{"formula": "rhombohedral nickel titanate", "sg": "R-3, rhombohedral", "case": "62% unlike-species pairs, R-3 ordering", "xc": "rigid-ion Morse (force field)", "remark": "not the ground state", "volume [Å^3/atom]": 10.6}
{"formula": "tetragonal Zr3Y", "sg": "P4/mmm, tetragonal", "xc": "vdW-DF-cx", "volume [Å^3/atom]": 24.2}
{"formula": "hexagonal LuCaNaH6", "sg": "P-6, hexagonal", "xc": "Hartree-Fock", "volume [Å^3/atom]": 12.1}
{"formula": "tetragonal Fe2NbLiP2", "sg": "P4mm, tetragonal", "xc": "r2SCAN", "volume [Å^3/atom]": 13.1}
{"formula": "monoclinic YEr2K3S6", "sg": "C2/m, monoclinic", "xc": "r2SCAN+rVV10", "volume [Å^3/atom]": 25.1}
{"formula": "monoclinic GaIn2Ag3Se6", "sg": "C2, monoclinic", "xc": "HSE06", "volume [Å^3/atom]": 27.2}
{"formula": "tetragonal In2ZnZr3", "sg": "P4/mmm, tetragonal", "xc": "r2SCAN", "volume [Å^3/atom]": 20.7}
{"formula": "MnHfTe4", "sg": "P2/m", "xc": "r2SCAN+rVV10", "volume [Å^3/atom]": 28.9}
{"formula": "monoclinic Bi2LaLi3S6", "sg": "C2/m, monoclinic", "xc": "r2SCAN", "volume [Å^3/atom]": 22.2}
{"formula": "tetragonal Sc2CuLiSe4", "sg": "I-42m, tetragonal", "xc": "vdW-DF2", "volume [Å^3/atom]": 27.2}
{"formula": "orthorhombic barium tetratitanate", "sg": "Pmmn, orthorhombic", "xc": "r2SCAN", "volume [Å^3/atom]": 12.5}
{"formula": "tetragonal Rh4Mn3Sb", "sg": "I4/mmm, tetragonal", "xc": "r2SCAN", "volume [Å^3/atom]": 14.7}